DFT results

According to r2SCAN, intermetallic Pr3NiGa10 (space group No. 47) has a resistivity ρ_a at T = 300 K of 25 micro-ohm cm, an electrical resistivity along the b axis at 300 K of 31 micro-ohm cm and a c-axis resistivity at 300 K of 95 micro-ohm cm. At the PBEsol level, intermetallic Co3Pd (space group No. 194) shows a resistivity ρ_a at T = 300 K of 2.6 micro-ohm cm and a c-axis resistivity at 300 K of 3.1 micro-ohm cm. At the r2SCAN level, intermetallic ScZrNi2Al4 (space group No. 38) shows a resistivity ρ_a at T = 300 K of 63 micro-ohm cm, an electrical resistivity along the b axis at 300 K of 12 micro-ohm cm and a c-axis resistivity at 300 K of 16 micro-ohm cm. At the r2SCAN level, the ruthenium silicide Ru5Si3 (space group No. 55) shows a resistivity ρ_a at T = 300 K of 100 micro-ohm cm, an electrical resistivity along the b axis at 300 K of 120 micro-ohm cm and a c-axis resistivity at 300 K of 47 micro-ohm cm.